Computed values

Task: estimate the r2SCAN + SOC result for electrons as charge carriers in orthorhombic BiVO₄ in No. 60.
Answer: Seebeck coefficient at 300 K (doping 1e+18 per cm³) -740 μV/K, Seebeck coefficient at 300 K (doping 1e+19 per cm³) -542 μV/K, Seebeck coefficient at 300 K (doping 1e+20 per cm³) -345 μV/K and Seebeck coefficient at 300 K (doping 1e+21 per cm³) -156 μV/K

Task: estimate the r²SCAN result for monoclinic LiGaTeS in No. 9.
Answer: mean electron mass 0.57 m_e

Q: What does HSE12s give for rock-salt SrO in No. 225 (-1.2% biaxial strain in the (110) plane)?
A: The calculated smallest direct gap is 5.057 eV.
Measurements on unstrained SrO (NaCl type, Fm-3m) find a smallest direct gap of 5.79 eV (single crystal, 2 K, direct gap at X point).

Task: estimate the r2SCAN+rVV10 result for triclinic La₂SiN₂S₂ in No. 2.
Answer: density 4.84 g/cm³, energy above competing phases 106 meV/atom and cohesive energy 6.10 eV/atom

Task: estimate the r²SCAN result for tetragonal Pd₂Ge in No. 129.
Answer: permittivity at 633 nm (ε1) -8.7 and permittivity at 633 nm (ε2) 21

Task: estimate the PET-OMat-S (machine-learned potential) result for orthorhombic PbGeSi₂O₈ in No. 71.
Answer: lowest optical phonon at the zone centre (negative if imaginary) -28.94 cm⁻¹

Task: estimate the r2SCAN with HSE06 band edges result for Tm on Dy's site in Dy2OS2 in P21/c (site 4e at 0.08 0.14 0.32).
Answer: unpaired electrons outside 4f shells (charge +1) 1 and unpaired electrons outside 4f shells (charge 0) 0.00

Q: What does r2SCAN+rVV10 give for monoclinic Tl₄OTe in No. 11?
A: The volume is 30.2 Å³/atom.

Task: estimate the r2SCAN+rVV10 result for monoclinic InAlNbSe₅ in No. 5.
Answer: largest atomic moment 0.53 μB, magnetisation 0.00 T and lead of parallel spins over the best other order -3 meV per magnetic atom

Q: What does r2SCAN + SOC give for holes in D022 TaAl3 in I4/mmm (remark: The undoped crystal's own electrons and holes change the coefficient by 10 μV/K or more up to 10²¹ per cm³ at 300 K, up to 10²¹ at 600 K and up to 10²¹ at 900 K, and the second set's often at heavier doping and lower temperature too. Those values, of which some even have their sign reversed, hang on the overlap, and on giving electrons and holes the same relaxation time. HSE06 gives these bands no gap)?
A: The Seebeck coefficient at 900 K (doping 1e+18 per cm³) is -7 μV/K, the Seebeck coefficient at 900 K (doping 1e+19 per cm³) is -6 μV/K, the Seebeck coefficient at 900 K (doping 1e+20 per cm³) is -1 μV/K and the Seebeck coefficient at 900 K (doping 1e+21 per cm³) is 41 μV/K.

Task: estimate the r2SCAN + SOC result for electrons as charge carriers in antiperovskite Sr₃PbO (remark: The undoped crystal's own electrons and holes change the coefficient by 10 μV/K or more up to 10¹⁹ per cm³ at 300 K, up to 10²⁰ at 600 K and up to 10²⁰ at 900 K, and the second set's often at heavier doping and lower temperature too. Those values, of which some even have their sign reversed, hang on the gap, and on giving electrons and holes the same relaxation time. r2SCAN usually makes a gap too narrow. HSE06 gives these bands a gap of 0.02 eV).
Answer: highest power factor over relaxation time (with a coefficient of at least 100 microvolt per K, 900 K) 19 ×10¹⁰ W/(m K² s)

Q: What does r2SCAN+rVV10 give for cubic ordered Cs₀.₂₅Rb₀.₇₅Br in No. 221?
A: The calculated band gap is 4.71 eV.

Q: What does r²SCAN give for LiBa4Ag3 in Pmm2?
A: The resistivity at 300 K of a square wire 8 nm wide in r2SCAN, with any correction for spin-orbit coupling is 51.4 μΩ cm, the Drude lifetime of the electrons at 300 K in r2SCAN, with any correction for spin-orbit coupling is 10.8 fs, the phonon-limited resistivity at 77 K by Ziman's formula in r2SCAN, with any correction for spin-orbit coupling is 12.02 μΩ cm, the plasma energy in r2SCAN, with any correction for spin-orbit coupling is 2.91 eV, the rise of the phonon-limited resistivity with temperature at 300 K in r2SCAN, with any correction for spin-orbit coupling is 0.342 % per K and the ratio of the highest to the lowest resistivity by direction in r2SCAN, with any correction for spin-orbit coupling is 2.61.

Task: estimate the r²SCAN result for pyrochlore Ca₂Ir₂O₇.
Answer: shear modulus 89 GPa

Task: estimate the r²SCAN result for hexagonal LaHo₃(OH)₁₂ in No. 174.
Answer: energy of formation -2.10 eV/atom

Task: estimate the r2SCAN+rVV10 result for monoclinic Eu(NO₃)(OH)₂ in No. 4.
Answer: electron density of states mass 29 m_e, effective density of conduction states at 300 K 4e+21 per cm³, distance to the next conduction band of its spin 0.00 eV, hole mass 38 m_e, hole mass within layers 37 m_e and hole density of states mass 20 m_e